Calculated properties

According to r2SCAN, hexagonal Cu₅Yb (space group P6/mmm) has a volume of the unit cell (Z = 1) of 86.82 Å³ and a volume per atom of 14.47 Å³.